DFT results

| crystal | symmetry | method | result |
|---|---|---|---|
| high-temperature InLi$_3$Br$_6$ | - | r²SCAN+rVV10 | volumetric mass density 4.16 g/cm^3; energy above the convex hull of competing phases 3 meV/atom; crystal binding energy relative to isolated atoms 3.08 eV atom⁻¹ |
| ScOs | Pm-3m | DFT (r2SCAN) | volumetric mass density 11.87 g/cm^3; crystal binding energy relative to isolated atoms 6.42 eV atom⁻¹; density of states at the Fermi energy 1.13 per eV per atom |
| CuLi$_2$KCl$_4$ | I$\bar{4}$2m | r²SCAN+rVV10 | volumetric mass density 2.50 g/cm^3; energy above the convex hull of competing phases 71 meV/atom; crystal binding energy relative to isolated atoms 3.42 eV atom⁻¹ |
| Al$_3$AgTh$_2$ | P6/mmm | DFT (r2SCAN) | volumetric mass density 7.75 g/cm^3; energy above the convex hull of competing phases 16 meV/atom; crystal binding energy relative to isolated atoms 4.65 eV atom⁻¹; density of states at the Fermi energy 0.60 per eV per atom |
| GaAg$_4$Tm | P6$_3$mc | DFT (r2SCAN) | volumetric mass density 10.03 g/cm^3; density of states at the Fermi energy 0.131 per eV per atom |
| UHgSe | I4/mmm | DFT-PBE | volumetric mass density 11.77 g/cm^3; energy above the convex hull of competing phases 104 meV/atom; crystal binding energy relative to isolated atoms 3.59 eV atom⁻¹; density of states at the Fermi energy 2.07 per eV per atom |
| Heusler AlPd$_2$Sc | Fm$\bar{3}$m | DFT (r2SCAN) | volumetric mass density 7.41 g/cm^3; energy above the convex hull of competing phases -34 meV/atom; crystal binding energy relative to isolated atoms 4.92 eV atom⁻¹; density of states at the Fermi energy 0.46 per eV per atom |
| MnB$_2$O$_4$ | P2$_1$ | r²SCAN+U | volumetric mass density 3.96 g/cm^3; energy above the convex hull of competing phases 33 meV/atom |